Crystal  Space group  System  Theory  Remark  Result
Ca3MgAu4  No. 123  -  r²SCAN  -  minimum magnesium–gold bond distance d_min 2.90 Å; minimum calcium–gold bond distance d_min 3.11 Å
Ti6C5O  No. 12  -  r²SCAN  -  ħω_p 4.55 eV; Fermi-surface rms average of vF 5.57 ×10⁵ m/s; resistivity–mean free path product (ρλ) 13.6 ×10⁻¹⁶ Ω m²; lowest free-carrier plasma energy 4.43 eV; plasma frequency along the direction where it is highest 4.71 eV; product of resistivity and electron mean free path along the most favourable axis 12.8 ×10⁻¹⁶ Ω m²
YPbSn  No. 63  -  r²SCAN  -  unscreened Drude ħω_p 5.41 eV; minimum Drude plasma frequency over polarization directions 4.57 eV; lowest plasmon frequency 13.52 eV; plasmonic figure of merit −ε′/ε″ at 633 nm 0.41; solar absorptance of an opaque sample 34 %; visible light transmittance of a 10 nm film 26 %
Pd3ZnO6  No. 65  -1% uniaxial strain along [010]  HSE  -  atomic volume 10.8 A^3/atom
TaCoRuIn  No. 216  -  r2SCAN + SOC  -  cobalt orbital moment m_orb for S ∥ c 0.072 μB; ruthenium orbital moment m_orb for S ∥ c 0.013 μB; orbital moment of Co for a-axis magnetisation 0.068 μB
SrCaCr(PO4)2  No. 2  -  r2SCAN+U  -  elastic stiffness C24 -0.6 GPa; elastic stiffness C25 -4.8 GPa; elastic stiffness C26 26.0 GPa; elastic stiffness C34 3.6 GPa; elastic stiffness C35 4.0 GPa; elastic stiffness C36 7.2 GPa
Zr2Ti3VO2  No. 44  -  WC  -  N(E) within ~0.2 eV of EF 0.673 states/eV per atom
ordered RuSb1.5P0.5  No. 6  -  r²SCAN  -  modulus of rigidity (G) 93.2 GPa; Young's modulus E 228 GPa; Poisson's ratio ν 0.22; density 8.37 g/cm^3; hydrostatic bulk modulus 135 GPa; elastic anisotropy (universal index) 0.47
Fe7Ga12  No. 2  -  r²SCAN  -  Fe 3d partial density of states at the Fermi level per eV per Fe atom 0.71; Ga 4s partial density of states at the Fermi level per eV per Ga atom 0.049; Ga 4p partial density of states at the Fermi level per eV per Ga atom 0.15
ordered Mg0.75Zn0.25O  No. 156  -  PBEsol+D3(BJ)  -  formation energy from the elements -2.38 eV/atom
ordered Cd0.75Zn0.25Se0.75Te0.25  No. 160  substitutional chlorine impurity at the tellurium site, 1 in 4  r²SCAN  -  calculated largest spacing between adjacent energy levels near the Fermi level 0.949 eV; calculated gap between the highest occupied and lowest unoccupied levels 0.000 eV
KSe3  No. 5  -  r2SCAN+rVV10  -  electron effective mass along a direction 14° from [10−1] 0.35 m0; electron effective mass along a direction 5° from [101] 0.94 m0; electron m* (∥ b) 1.6 m0
MgZnSn  F-43m  -  PET-OMat-S (machine-learned potential)  -  atomic volume 22.5 A^3/atom
Ti4V3C3N4  R3m  -  DFT-LDA  -  N(E) within ~0.4 eV of EF 0.501 states/eV per atom
spinel Co3Se4  -  -  PET-OMat-S (machine-learned potential)  without LO-TO splitting  ω_max(Γ) 274 cm-1
Sb2OSe2  No. 12  -  r2SCAN+D3(BJ)  -  formation energy from the elements -0.66 eV/atom